With MS2, we obtain for CdMg2HgS3Se (space group Amm2) a unit cell volume of 397.7 Å³ and a number of formula units Z of 2.